First-principles data

formula, symmetry, functional, result
YCd5, F-43m, r²SCAN+SOC, conventional cell volume 554.5 Å³; number of formula units Z 4
AgLaPb5, "P4/mmm, No. 123", PET-OMAD-S (machine-learned potential), unit cell volume 202.8 Å³; number of formula units Z 1
dialuminum triselenide (Al2Se3), "C2/m, No. 12", DFT (PBE), volume of the conventional unit cell 456.7 Å³; number of formula units Z 4
Eu2Ge3O9Sr, "C2/c, No. 15", PBE+U, conventional cell volume (60 atoms) 995.4 Å³; volume per atom 16.59 Å³
Ag2V, "C2/m, No. 12", r2SCAN meta-GGA, unit cell volume (12 atoms) 197.6 Å³
NaLiLa6Co4Zn2B4, P4mm, r²SCAN+rVV10, cell volume V 373.3 Å³; number of formula units Z 1
BiPd, "R3m, No. 160", r2SCAN meta-GGA, cell volume V (hexagonal axes) 426.1 Å³; number of atoms in the cell 18
CoGe3SnZr2, "Cmcm, No. 63", DFT (PBE), unit cell volume 511.6 Å³; number of formula units Z 4; volume per atom 18.27 Å³